Calculated properties

Zr₆Sc₂SO (space group Fm3̄m) | DFT (PBEsol) | cell volume: 813.8 Å³ | number of formula units Z: 4
W5Si3-type Cr₅Si₃ | BLYP | unit cell volume: 391.4 Å³ | number of atoms in the cell: 32
ReTiSi (space group P6̄2m) | r2SCAN meta-GGA | cell volume V (9 atoms): 128.4 Å³
AlLa₂Mg (space group P4/mmm) | DFT (PBEsol) | unit cell volume (Z = 1): 112.2 Å³ | volume per atom: 28.04 Å³
MgLu₃H₄ (space group P4/mmm) | r2SCAN meta-GGA | conventional cell volume (8 atoms): 115.1 Å³
lithium manganese orthosilicate (Li₂MnSiO₄) (space group Cmc2₁) | r2SCAN+U | unit cell volume (Z = 4): 338.9 Å³ | volume per atom: 10.59 Å³
AlLiCs₂F₆ (space group P3̄m1) | DFT-LDA | unit cell volume: 151.4 Å³ | number of atoms in the cell: 10
LaCa₂N₂ (space group C2/m) | r2SCAN+D3(BJ) | unit cell volume: 218.5 Å³ | number of atoms in the cell: 10 | volume per atom: 21.85 Å³
Ag4HgGe2S7 (space group Cc) | r2SCAN meta-GGA | unit cell volume (56 atoms): 1270 Å³
Fe₂CsCl₇ (space group P2₁) | DFT (PBE) | volume of the conventional unit cell: 758.0 Å³ | number of atoms in the cell: 20
Ba₂Te₃ (space group I4₁md) | WC (remark: doubtful) | unit cell volume: 733.5 Å³ | number of formula units Z: 4 | volume per atom: 36.67 Å³
HgPSeS₂ (space group C2/m) | HSE06+D3 | unit-cell volume: 485.5 Å³ | number of formula units Z: 4 | volume per atom: 24.27 Å³
Mn₆HgO₁₃ (space group P1̄) | r2SCAN+U | cell volume (40 atoms): 493.2 Å³
Ti₂S (space group P6₃/mmc) | DFT (PBEsol) | unit-cell volume (Z = 2): 93.14 Å³
K2AgCuF6 (space group R3) | r2SCAN meta-GGA | unit-cell volume (hexagonal axes): 461.4 Å³ | number of formula units Z: 3 | volume per atom: 15.38 Å³
CuCa₂LiN₂ (space group P4₂/mnm) | r2SCAN meta-GGA | volume of the conventional unit cell: 182.5 Å³ | number of atoms in the cell: 12
Pt₂Cu₅Fe (space group I4/mmm) | r2SCAN meta-GGA (remark: not the ground state) | unit-cell volume (Z = 2): 202.4 Å³
Zr₅Sc₂GeSe₁₄ (space group P1̄) | r2SCAN meta-GGA | volume of the conventional unit cell (Z = 1): 583.9 Å³
Cd2SeS (space group C2/m) | PET-OMat-S (machine-learned potential) | volume of the unit cell: 357.7 Å³ | number of atoms in the cell: 16
K₃H₂Br (space group P3̄m1) | r2SCAN+rVV10 | unit-cell volume (6 atoms): 159.9 Å³
GaBNP (space group P3m1) | DFT (PBE) | cell volume: 48.12 Å³ | number of formula units Z: 1 | volume per atom: 12.03 Å³
ordered Al₀.₇₅In₀.₂₅N (space group I4/mmm) | MACE-MPA-0 (machine-learned potential) | conventional cell volume (16 atoms): 155.9 Å³
MoNiP2 (space group P63/mmc) | r2SCAN meta-GGA | volume of the unit cell: 107.0 Å³ | number of formula units Z: 2
ZnLa₂Sr (space group P4/mmm) | r2SCAN meta-GGA | conventional cell volume (Z = 1): 148.4 Å³ | volume per atom: 37.09 Å³
HfSrCO (space group R3m) | PET-OMat-S (machine-learned potential) | volume of the unit cell (hexagonal axes, 12 atoms): 181.8 Å³
AlLiSiTe₄ (space group Pm) | r2SCAN meta-GGA | unit cell volume (Z = 1): 219.5 Å³
scandium orthotantalate (ScTaO₄) (space group Cmc2₁) | DFT (PBE) | volume of the conventional unit cell: 313.4 Å³ | number of formula units Z: 4
hafnium trisulphide (HfS₃) (space group P2₁/m) | optB88-vdW | unit cell volume (Z = 2): 165.6 Å³
Al₃In₃PSb₅ (space group Pmm2) | DFT (PBEsol) | volume of the unit cell: 283.6 Å³ | number of formula units Z: 1
Mn₃Ge₂ (space group R3̄m) | r2SCAN meta-GGA | conventional cell volume (hexagonal axes): 452.4 Å³ | number of formula units Z: 6
Sn₄Ag₂Co (space group C2/m) | DFT (PBEsol) | unit cell volume: 287.7 Å³ | number of formula units Z: 2 | volume per atom: 20.55 Å³
ZnHg3S4 (space group R3m) | BEEF-vdW | volume of the conventional unit cell (hexagonal axes): 621.3 Å³ | number of formula units Z: 3